DFT results

[r²SCAN] t-HfO2: unit cell volume (Z = 2) = 66.56 Å³
[r2SCAN+rVV10] MoBrCl2 [Cmc2_1, no. 36]: unit cell volume (Z = 8) = 796.5 Å³
[r2SCAN+rVV10] Cs2Li12Te7 [P-3, no. 147]: unit cell volume = 524.8 Å³, number of formula units Z = 1
[DFT-LDA] CuPt-ordered In2PAs: unit cell volume (hexagonal axes) = 314.9 Å³, number of formula units Z = 3
[r²SCAN] LaCo3Sn2 [P6_3/mmc, no. 194]: unit cell volume = 235.0 Å³, number of atoms in the cell = 12, volume per atom = 19.58 Å³
[r²SCAN] ZrTi3Rh4 [Cmmm, no. 65]: unit cell volume = 246.1 Å³, number of formula units Z = 2
[r²SCAN] KGdBeS3 [Cmcm, no. 63]: unit cell volume (24 atoms) = 576.0 Å³, volume per atom = 24.00 Å³
[SevenNet-0 (machine-learned potential)] BiAl2BO6 [C2, no. 5]: unit cell volume = 244.2 Å³, number of formula units Z = 2, volume per atom = 12.21 Å³